Simulation summary

Formula  Symmetry  Functional  Remark  Result
MgNb2N3  P-31m  DFT-r2SCAN  -  cell volume V (Z = 4) 249.4 Å³
Nb3O7F  Cmmm  DFT-PBE  -  unit cell volume 270.7 Å³; number of atoms in the cell 22
α2-GaTi3  -  DFT-r2SCAN  -  cell volume V 129.3 Å³; number of formula units Z 2
HfSeTe  F-43m  DFT-PBEsol  -  unit cell volume (48 atoms) 1325 Å³
PbBiAu4  F-43m  DFT-PBEsol  -  cell volume V 502.6 Å³; number of atoms in the cell 24
Zn2SnCuO4  Pmm2  MACE-MPA-0 (machine-learned potential)  -  unit cell volume (Z = 1) 117.0 Å³
VS  P-6m2  MS2  -  cell volume V 26.46 Å³; number of formula units Z 1
Cu16Si8TeSe16S7  Pm  r²SCANh  -  conventional cell volume (48 atoms) 953.3 Å³
RbF3  I4/mcm  r²SCAN+rVV10  -  volume of the unit cell (16 atoms) 274.9 Å³; volume per atom 17.18 Å³
BeSiP2  I-42d  DFT-PBE  -  unit-cell volume (Z = 4) 269.4 Å³
CuAlBr4  P-42c  rev-vdW-DF2  -  unit-cell volume (Z = 2) 340.3 Å³; volume per atom 28.36 Å³
PbCa2Se3  P-3m1  DFT-r2SCAN  -  unit cell volume (Z = 1) 164.7 Å³; volume per atom 27.45 Å³
Ge3Sn  P-4m2  DFT-PBE  -  cell volume V 107.6 Å³; number of formula units Z 1
PtCo4V2GeSi4  I4mm  DFT-PBEsol  doubtful: the cells may be in different spin or electronic states, so their differences needn't come from the stated change  unit-cell volume (24 atoms) 278.4 Å³
AlGa3InSb5  Cm  DFT-r2SCAN  -  unit cell volume (20 atoms) 603.2 Å³
L21 InAg2Sm  -  DFT-r2SCAN  -  unit cell volume 347.0 Å³; number of formula units Z 4; volume per atom 21.69 Å³
PuCs2Br5Cl  Cm  r²SCAN+U  -  cell volume (Z = 2) 685.6 Å³
LiNa5S3  Imm2  PET-OMat-S (machine-learned potential)  -  unit cell volume (Z = 2) 402.3 Å³; volume per atom 22.35 Å³
fcc Sn  -  DFT-r2SCAN  -  volume of the conventional unit cell 109.8 Å³; number of atoms in the cell 4
Au3InAl  P21/m  DFT-r2SCAN  -  unit cell volume (Z = 2) 189.9 Å³
ω-Zr  P6/mmm  EAM (force field)  -  volume of the conventional unit cell (3 atoms) 70.34 Å³
Ga3KI8  C2/m  r²SCAN+rVV10  -  unit-cell volume 1038 Å³; number of formula units Z 2; volume per atom 43.24 Å³
MoGaCuO5  Pca21  r²SCAN+rVV10  -  cell volume (Z = 4) 353.3 Å³; volume per atom 11.04 Å³
MoWHf2O8  Cmmm  PET-OMat-S (machine-learned potential)  -  cell volume V (24 atoms) 302.0 Å³